Simulation summary

formula & space group & theory & result \\
\hline
BPSe$_4$ & I222 & r2SCAN+rVV10 & volume of the unit cell 300.5 Å³; number of formula units Z 2; volume per atom 25.04 Å³ \\
Zr$_2$Se & P4/nmm & r2SCAN+rVV10 & unit cell volume 128.0 Å³; number of atoms in the cell 6 \\
SnZrY & P4/nmm & HSE06 hybrid DFT & conventional cell volume (6 atoms) 157.2 Å³ \\
KNa5O3 & P3m1 & DFT (PBE) & volume of the conventional unit cell (Z = 1) 147.7 Å³ \\